Q: What does r²SCAN shifted to the HSE06 gap give for CdCo$_2$Se$_4$ (cadmium cobalt selenide) (space group Fd$\bar{3}$m, #227)?
A: The refractive index n (λ → ∞) is 3.43, the high-frequency dielectric constant is 11.8, the refractive index n (λ = 589 nm) is 4.67, the threshold energy for direct absorption of 1 per micrometer is 1.76 eV, the calculated absorption threshold measured from the band-gap energy is 0.73 eV and the threshold energy for direct absorption of 10 per micrometer is 2.02 eV.

Task: estimate the r²SCAN+rVV10 result for an Ir(111)/LaAlO$_3$(10$\bar{1}$4) stack.
Answer: interface distance d$_{int}$ 2.02 Å

Task: estimate the r2SCAN meta-GGA result for NbRu3Ge2 (space group P4/mmm).
Answer: calculated VBM–CBM gap 0.00 eV

Task: estimate the r2SCAN meta-GGA result for a (1 0 0)-oriented surface of La$_2$InGe$_2$ (lanthanum indium germanide) (space group P4/mbm, #127) (outermost layer In, subsurface Ge and, on the other side, outermost layer Ge, subsurface La).
Answer: average surface formation energy 0.85 J m⁻² and mean tensile surface stress averaged over in-plane directions 0.7 N/m